Compound	Symmetry	System	Functional	Result
rhombohedral CoAlF6 (cobalt aluminum fluoride)	No. 148	(10-10) slab, 7.2 Å film	HSE06	net magnetic moment μ 0.50 Bohr magnetons per atom
monoclinic Ga3AsS3	No. 8	-	r2SCAN	elastic stiffness constant C11 94.4 GPa; elastic stiffness constant C12 10.7 GPa; elastic stiffness constant C13 19.7 GPa; elastic stiffness constant C22 116 GPa; elastic stiffness constant C23 27.1 GPa; elastic stiffness constant C33 88.2 GPa